Simulation summary

Crystal; Symmetry; Theory; Remark; Result
rhombohedral Ga7AlAs7P; #160; PBEsol; -; "unit-cell volume (hexagonal axes) 1073 Å³; number of atoms in the cell 48"
triclinic Lu16Cu15NiO48; #2; r2SCAN+U; -; unit cell volume (80 atoms) 865.6 Å³
hexagonal Zr2PtPdGa2; #187; PBEsol; -; "volume of the conventional unit cell (Z = 1) 100.1 Å³; volume per atom 16.68 Å³"
Y3Co2Ni7; R-3m; r2SCAN; -; "unit cell volume (hexagonal axes) 513.4 Å³; number of formula units Z 3"
cubic Sc4GeTe3; #221; PBEsol; -; "cell volume 186.4 Å³; number of formula units Z 1"
KLaHf2O6; P4/mmm; PBEsol+D3(BJ)-ATM; -; conventional cell volume (10 atoms) 134.9 Å³
tetragonal Li2PbNAs; #123; PBE; -; "unit cell volume 82.14 Å³; number of atoms in the cell 5"
monoclinic Ni6Al3Si; #11; r2SCAN; -; "unit cell volume 225.0 Å³; number of formula units Z 2"
hexagonal Cu2SnBi; #187; optB88-vdW; -; "unit cell volume 85.01 Å³; number of atoms in the cell 4"
tetragonal LiSr2Nb3O10; #119; HSE06; -; "cell volume 427.8 Å³; number of formula units Z 2"
trigonal InAl3Sb3As; #156; BEEF-vdW; -; unit cell volume (8 atoms) 242.7 Å³
EuPdH3; Pm-3m; r2SCAN; -; "cell volume V 54.40 Å³; number of formula units Z 1"
monoclinic Cr2H(NH2)5; #6; r2SCAN+rVV10; -; "unit cell volume 158.8 Å³; number of atoms in the cell 18; volume per atom 8.820 Å³"
monoclinic Zr4HfAlN6; #12; HSE06; -; "cell volume (24 atoms) 306.5 Å³; volume per atom 12.77 Å³"
trigonal Sr3WCr2MnCu2; #164; r2SCAN; -; "cell volume 1429 Å³; number of atoms in the cell 54"
triclinic AlGe; #2; r2SCAN; -; unit cell volume (Z = 2) 84.68 Å³
tetragonal Mn4Rh3Te4; #121; r2SCAN; -; "cell volume V 448.6 Å³; number of atoms in the cell 22"
PdPt5Ge3; Amm2; HISS; -; "volume of the conventional unit cell 271.3 Å³; number of atoms in the cell 18"
Fe6Sb6O17; P-4; r2SCAN+U; -; "cell volume V 838.7 Å³; number of formula units Z 2; volume per atom 14.46 Å³"
cubic Zr2MoPd; #225; r2SCAN; -; "unit cell volume 293.3 Å³; number of atoms in the cell 16"
orthorhombic LiCuGeS3; #36; r2SCAN; -; conventional cell volume (24 atoms) 462.5 Å³
trigonal In2NP; #156; r2SCAN; -; "cell volume V (Z = 2) 162.5 Å³; volume per atom 20.31 Å³"
trigonal ordered HgSe0.5Te0.5; #156; LDA; doubtful; unit cell volume (4 atoms) 122.5 Å³
TiGeO4; Cmcm; r2SCAN; -; "volume of the conventional unit cell (24 atoms) 278.4 Å³; volume per atom 11.60 Å³"